- ZnCaC2O6 [R-3]: DFT-PBE hole eff. mass (directional harmonic avg.) 2.366 m_e
- zinc-blende GaAs [F-43m], +0.75% shear strain between [110] and [001]: DFT-PBEsol hole eff. mass (directional harmonic avg.) 0.063 m_e, E(ε) − E(0) 0.215 meV/atom, shear stress component 0.399 GPa; vs experiment: unstrained GaAs (zinc blende, F-43m): hole mass = 0.5 m_e
- Zn4CdSe5 [I-4m2], -1.2% biaxial strain in the (001) plane: DFT-PBE hole eff. mass (directional harmonic avg.) 0.205 m_e, E(ε) − E(0) 1.685 meV/atom, mean in-plane stress σ_∥ (positive = tensile) -0.816 GPa
- Al4AsP3 [P-43m]: DFT-PBEsol hole eff. mass (directional harmonic avg.) 0.321 m_e, Hill shear modulus 44.17 GPa, E_VRH 112.6 GPa, highest Gamma-point phonon wavenumber of the calculated cell 423.1 cm^-1, mixing energy relative to AlP and AlAs in the F-43m structure 5.261 meV/atom, Hill-averaged Poisson ratio 0.274
- α-quartz silicon(IV) oxide, +1% biaxial strain in the (0001) plane: mBJ (remark: doubtful) hole eff. mass (directional harmonic avg.) 4.149 m_e
- CaCN2 (calcium carbodiimide) [R-3m], at 2 GPa: DFT-PBEsol hole eff. mass (directional harmonic avg.) 0.800 m_e, Hill shear modulus 15.76 GPa, E_VRH 44.49 GPa, elastic constant C11 111.4 GPa, elastic constant C12 46.04 GPa
- delafossite CuInO2 [R-3m]: DFT (LDA) (remark: doubtful) hole eff. mass (directional harmonic avg.) 3.090 m_e
- ZnP2O6 [Cc], -1% uniaxial strain along [100]: DFT-PBEsol hole eff. mass (directional harmonic avg.) 4.342 m_e, E(ε) − E(0) 0.441 meV/atom, uniaxial stress (+ tensile, − compressive) -0.706 GPa